Calculations on Cu3SiS4 in I-42m with a learned potential, quasi-harmonic to first order, at constant pressure, without any electrons' part, on a structure that the potential relaxed and DFT didn't yield a constant-pressure heat capacity at 300 K from a machine-learning potential of 176.8 J/(mol K).
Calculations on W2MoSi2C5 in P3m1 with PBEsol+DMFT yield a Sommerfeld parameter γ of 10.53 mJ/(mol K²).
With PBEsol+DMFT, we obtain for VCo4Ga3 in Cmcm (at 2.5 GPa) a Sommerfeld parameter γ of 39.448 mJ/(mol K²).
With DFT (r2SCAN), we obtain for TaNi2Ir in Cmcm an energy above the hull (EAH) of 0.0 meV/atom, a cohesive energy Ec of 6.59 eV/atom, a D(EF) of 0.28 per eV per atom, a band-structure Sommerfeld coefficient γ_band of 2.64 mJ/(mol K²), a mass per unit volume of 15.65 g/cm³ and a ΔEf with SOC of -0.500 eV/atom.
Calculations on a-As6Te7Se87 (at.%) with r²SCAN+rVV10 (remark: a learned potential made the glass) yield a vibrational entropy S_vib at 300 K of 5.45 k_B per atom and an E_ZPE of 23.6 meV/atom.
Calculations on Ti2Ni2SnSb in I-42d with DFT (r2SCAN) yield a S_vib(50 K) of 12.0 J/(mol K), a S_vib(100 K) of 51.6 J/(mol K), a S_vib(200 K) of 127.8 J/(mol K), a S_vib(298 K) of 181.2 J/(mol K), a S_vib(600 K) of 282.0 J/(mol K) and a S_vib(1000 K) of 357.6 J/(mol K).
Calculations on MgZnF4 in Pnc2 with DFT (r2SCAN) yield a heat capacity at constant volume (50 K) of 15.6 J/(mol K), a heat capacity at constant volume (100 K) of 52.8 J/(mol K), a heat capacity at constant volume (200 K) of 103.8 J/(mol K), a heat capacity at constant volume (298 K) of 124.8 J/(mol K), a heat capacity at constant volume (600 K) of 142.8 J/(mol K) and a heat capacity at constant volume (1000 K) of 147.0 J/(mol K).
Calculations on Au3P11 in Cm with DFT (r2SCAN) yield a S_vib(50 K) of 64 J/(mol K), a S_vib(100 K) of 146 J/(mol K), a S_vib(200 K) of 288 J/(mol K), a S_vib(298 K) of 399 J/(mol K), a S_vib(600 K) of 623 J/(mol K) and a S_vib(1000 K) of 797 J/(mol K).
With a learned potential, harmonic, on a structure that the potential relaxed and DFT didn't, we obtain for La2BeO4 in P2_1/c a first phononic band gap edge ratio from a machine-learned interatomic potential (upper/lower, 1 when there is no gap) of 1.09, a zero-point vibrational energy (ZPVE) from a machine-learning interatomic potential of 67.4 meV/atom and a S_vib (298 K, MLIP) of 142.8 J/(mol K).
With DFT (r2SCAN), we obtain for Cu2SnSeS2 in Cmc2_1 an energy above the hull (EAH) of 31 meV/atom, a cohesive energy Ec of 3.63 eV/atom, a D(EF) of 0.004 per eV per atom, a band-structure Sommerfeld coefficient γ_band of 0.066 mJ/(mol K²), a mass per unit volume of 5.12 g/cm³ and a ΔEf with SOC of -0.384 eV/atom.
Calculations on Ag3ReBr2Cl6 in C2/m with r²SCAN+rVV10 yield an energy above the hull (EAH) of 0.0 meV/atom, a cohesive energy Ec of 3.06 eV/atom, a D(EF) of 0.32 per eV per atom, a band-structure Sommerfeld coefficient γ_band of 9.0 mJ/(mol K²), a mass per unit volume of 5.06 g/cm³ and a ΔEf with SOC of -0.692 eV/atom.
With DFT (r2SCAN), we obtain for Pd2In3 a volume change vs. the unreacted elements of -8.15 %, an enthalpy of formation from the elements of -270.5 kJ/mol, a decomposition energy (compound minus competing phases) of -20.5 kJ/mol, an elastic modulus (E) of 117 GPa, a bulk modulus B of 106 GPa and a shear modulus of 44 GPa.
With DFT (r2SCAN), we obtain for LaCu2O4 in I4_1/a a heat capacity at constant volume (50 K) of 21.0 J/(mol K), a heat capacity at constant volume (100 K) of 58.8 J/(mol K), a heat capacity at constant volume (200 K) of 112.0 J/(mol K), a heat capacity at constant volume (298 K) of 139.3 J/(mol K), a heat capacity at constant volume (600 K) of 163.8 J/(mol K) and a heat capacity at constant volume (1000 K) of 170.8 J/(mol K).
Calculations on Sr2TiIrO6 in Fm-3m with DFT (r2SCAN) yield an energy above the hull (EAH) of 0.0 meV/atom, a cohesive energy Ec of 5.90 eV/atom, a D(EF) of 0.27 per eV per atom, a band-structure Sommerfeld coefficient γ_band of 6.5 mJ/(mol K²), a mass per unit volume of 7.03 g/cm³ and a ΔEf with SOC of -2.673 eV/atom.
With PBEsol+DMFT, we obtain for B2 FeSi (+2% isotropic strain within the (110) plane) a Sommerfeld parameter γ of 1.658 mJ/(mol K²). In experiments on FeSi (cubic, P213), the Sommerfeld coefficient is 5.1 mJ/(mol K²) (linear term below 0.1 K, from defect-induced carriers).
With PBEsol+DMFT, we obtain for Sc2NiIn in P4/mmm a Sommerfeld parameter γ of 5.848 mJ/(mol K²).
With DFT (r2SCAN), we obtain for Hf3AlB8 in P6/mmm an energy above the hull (EAH) of 50 meV/atom, a cohesive energy Ec of 6.79 eV/atom, a D(EF) of 0.13 per eV per atom, a band-structure Sommerfeld coefficient γ_band of 3.6 mJ/(mol K²), a mass per unit volume of 9.39 g/cm³ and a ΔEf with SOC of -0.768 eV/atom.
With PET-OMAD-S (machine-learned potential), we obtain for ordered Zr0.5Hf0.5O2 in I4_1/a a mean linear thermal expansivity at 300 K of 10.50 10⁻⁶/K, an α⊥c(300 K) of 8.366 10⁻⁶/K, an αc at 300 K of 14.77 10⁻⁶/K, a thermodynamic Grüneisen parameter γth at 300 K of 1.923, a Cp at 300 K of 58.41 J/(mol K) and an entropy (298.15 K) of 58.74 J/(mol K).
With DFT (r2SCAN), we obtain for Ti2Ni2Rh in P4/mbm an energy above the hull (EAH) of 95 meV/atom, a cohesive energy Ec of 5.33 eV/atom, a D(EF) of 0.96 per eV per atom, a band-structure Sommerfeld coefficient γ_band of 11.35 mJ/(mol K²) and a mass per unit volume of 7.91 g/cm³.
Calculations on RbSrCl3 in Pnma with r²SCAN+rVV10 yield a heat capacity at constant volume (50 K) of 62.0 J/(mol K), a heat capacity at constant volume (100 K) of 97.0 J/(mol K), a heat capacity at constant volume (200 K) of 116.0 J/(mol K), a heat capacity at constant volume (298 K) of 120.5 J/(mol K), a heat capacity at constant volume (600 K) of 123.5 J/(mol K) and a heat capacity at constant volume (1000 K) of 124.5 J/(mol K).
Calculations on Ta2Ti2CN3 in Pm with PBEsol+DMFT yield a Sommerfeld parameter γ of 17.184 mJ/(mol K²).
With DFT (r2SCAN), we obtain for Nb14S5 in Pnma a S_vib(50 K) of 28 J/(mol K), a S_vib(100 K) of 139 J/(mol K), a S_vib(200 K) of 361 J/(mol K), a S_vib(298 K) of 524 J/(mol K), a S_vib(600 K) of 840 J/(mol K) and a S_vib(1000 K) of 1077 J/(mol K).
With DFT (r2SCAN), we obtain for YbClF in P4/nmm a heat capacity at constant volume (50 K) of 21.3 J/(mol K), a heat capacity at constant volume (100 K) of 44.7 J/(mol K), a heat capacity at constant volume (200 K) of 63.6 J/(mol K), a heat capacity at constant volume (298 K) of 69.3 J/(mol K), a heat capacity at constant volume (600 K) of 73.5 J/(mol K) and a heat capacity at constant volume (1000 K) of 74.4 J/(mol K).
Calculations on YCo2AsN in Cmcm with DFT (r2SCAN) yield an energy above the hull (EAH) of 83 meV/atom, a cohesive energy Ec of 5.03 eV/atom, a D(EF) of 0.52 per eV per atom, a band-structure Sommerfeld coefficient γ_band of 6.15 mJ/(mol K²) and a mass per unit volume of 7.38 g/cm³.
With r²SCAN+rVV10, we obtain for Ba4Bi2O in I4mm a heat capacity at constant volume (50 K) of 107.1 J/(mol K), a heat capacity at constant volume (100 K) of 145.6 J/(mol K), a heat capacity at constant volume (200 K) of 165.2 J/(mol K), a heat capacity at constant volume (298 K) of 170.1 J/(mol K), a heat capacity at constant volume (600 K) of 173.6 J/(mol K) and a heat capacity at constant volume (1000 K) of 174.3 J/(mol K).
With r²SCAN+rVV10, we obtain for ordered Mg0.5Zn0.5Se in R3m a heat capacity at constant volume (50 K) of 15.6 J/(mol K), a heat capacity at constant volume (100 K) of 30.6 J/(mol K), a heat capacity at constant volume (200 K) of 42.8 J/(mol K), a heat capacity at constant volume (298 K) of 46.4 J/(mol K), a heat capacity at constant volume (600 K) of 49.0 J/(mol K) and a heat capacity at constant volume (1000 K) of 49.6 J/(mol K).
Calculations on HfMgTi2Sb2 in I4mm with PBEsol+DMFT yield a Sommerfeld parameter γ of 12.666 mJ/(mol K²).
With PBEsol+DMFT, we obtain for Co4PtNi in Pmm2 a Sommerfeld parameter γ of 92.22 mJ/(mol K²).
Calculations on CoIr3 in Pm-3m with PBEsol+DMFT yield a Sommerfeld parameter γ of 16.864 mJ/(mol K²).
Calculations on TaW4Si10 in I4/mmm with DFT (r2SCAN) yield an energy above the hull (EAH) of 16 meV/atom, a cohesive energy Ec of 6.09 eV/atom, a D(EF) of 0.14 per eV per atom, a band-structure Sommerfeld coefficient γ_band of 5.0 mJ/(mol K²), a mass per unit volume of 9.74 g/cm³ and a ΔEf with SOC of -0.307 eV/atom.
With DFT (r2SCAN), we obtain for Bi2CuPtO6 in P2_1/c a S_vib(50 K) of 27 J/(mol K), a S_vib(100 K) of 75 J/(mol K), a S_vib(200 K) of 165 J/(mol K), a S_vib(298 K) of 239 J/(mol K), a S_vib(600 K) of 394 J/(mol K) and a S_vib(1000 K) of 517 J/(mol K).
Calculations on La2SnSb4 in P-4m2 with r²SCAN+rVV10 yield an energy above the hull (EAH) of 65 meV/atom, a cohesive energy Ec of 4.13 eV/atom, a D(EF) of 0.31 per eV per atom, a band-structure Sommerfeld coefficient γ_band of 5.11 mJ/(mol K²), a mass per unit volume of 6.62 g/cm³ and a ΔEf with SOC of -0.832 eV/atom.